DFT results

We ran r2SCAN on BaEuF₅ (C2/c) and found that its closest Eu–F contact distance is 2.29 Å and its closest Ba–F contact distance is 2.69 Å.
We ran r2SCAN+U on Cu₃Mn₃O₈ (P4₃32) and found that its closest Mn–O contact distance is 1.92 Å and its closest Cu–O contact distance is 1.97 Å.
We ran r2SCAN on Ge₄Li₄Pr₃ (Immm) and found that its first-neighbor distance r(Ge–Ge) is 2.52 Å, its first-neighbor distance r(Li–Li) is 2.61 Å, its closest Li–Ge contact distance is 2.66 Å, its closest Pr–Ge contact distance is 3.12 Å and its closest Li–Pr contact distance is 3.14 Å.
We ran r2SCAN on Ru₆YZr₅ (Cmmm) and found that its closest Zr–Ru contact distance is 2.79 Å and its closest Y–Ru contact distance is 2.87 Å.
We ran r2SCAN on CaIn₆Mg (P4/mmm) and found that its first-neighbor distance r(In–In) is 3.22 Å, its closest Mg–In contact distance is 3.22 Å and its closest Ca–In contact distance is 3.32 Å.
When S₃Se₂SiY₆ (C2/m) is calculated with r2SCAN, the closest Y–S contact distance is 2.77 Å, the closest Y–Si contact distance is 2.78 Å and the closest Y–Se contact distance is 2.90 Å.
When GaHfIrPd (F4̄3m) is calculated with r2SCAN, the closest Hf–Ir contact distance is 2.75 Å, the closest Hf–Pd contact distance is 2.75 Å and the closest Ir–Ga contact distance is 2.75 Å.
When FHoSe (Pnma) is calculated with r2SCAN, the closest Ho–F contact distance is 2.26 Å and the closest Ho–Se contact distance is 2.82 Å.
We ran r2SCAN on ordered SrMg₁.₅Zn₀.₅ (R3̄m) and found that its first-neighbor distance r(Mg–Mg) is 3.13 Å, its closest Mg–Zn contact distance is 3.13 Å and its closest Sr–Mg contact distance is 3.65 Å.
When Al₂AuMo (P4/mmm) is calculated with r2SCAN, the closest Au–Al contact distance is 2.72 Å and the closest Mo–Al contact distance is 2.72 Å.
When K5AuO2Te (P4/mmm) is calculated with r2SCAN+rVV10, the closest Au–O contact distance is 2.00 Å, the closest K–O contact distance is 2.59 Å and the closest K–Te contact distance is 3.59 Å.
When Ce4Pu3O12 (P-1) is calculated with r2SCAN+U, the closest Pu–O contact distance is 2.23 Å and the closest Ce–O contact distance is 2.32 Å.